Simulation summary

At the r²SCAN level, RbCuF3 (I4/mcm) shows a rms displacement along one axis at 298 K (Rb) of 0.111 Å, a rms displacement along one axis at 298 K (Cu) of 0.092 Å and a rms displacement along one axis at 298 K (F) of 0.117 Å.
At the r²SCAN level, AlInO₄Zn (Cmcm) shows a rms displacement along one axis at 298 K (Zn) of 0.085 Å, a rms displacement along one axis at 298 K (In) of 0.064 Å, a rms displacement along one axis at 298 K (Al) of 0.065 Å and a rms displacement along one axis at 298 K (O) of 0.077 Å.
According to r²SCAN, Dy3ReO7 (C2221) has a rms displacement along one axis at 298 K (Dy) of 0.067 Å, a rms displacement along one axis at 298 K (Re) of 0.054 Å and a rms displacement along one axis at 298 K (O) of 0.087 Å.
At the r²SCAN level, Sr2Fe3O3Se2 (Pbam) shows a rms displacement along one axis at 298 K (Sr) of 0.093 Å, a rms displacement along one axis at 298 K (Fe) of 0.096 Å, a rms displacement along one axis at 298 K (O) of 0.095 Å and a rms displacement along one axis at 298 K (Se) of 0.086 Å.